Computed values

m-O2Zr, complex of substitutional Al on the Zr site and substitutional N on the O site (Al_{Zr}–N_{O}); r²SCAN (remark: Al_Zr–N_O(+6) has rearranged away from the named sites; Al_Zr–N_O(+6) may not be converged; the host may rearrange around Al_Zr(+1)); binding energy (positive if they attract) (Al_Zr(+1) + N_O(+5) → Al_Zr–N_O(+6)): 2.80 eV
ferroelectric orthorhombic HfO2, complex of substitutional Mg on the Hf site and substitutional Ta on the Hf site (Mg_{Hf}–Ta_{Hf}); HSE06 (remark: the host may rearrange around Mg_Hf–Ta_Hf(+2); a lower state of Mg_Hf–Ta_Hf(+2) may be missing; the host may rearrange around Mg_Hf(+1)); binding energy (positive if they attract) (Mg_Hf(+1) + Ta_Hf(+1) → Mg_Hf–Ta_Hf(+2)): 0.52 eV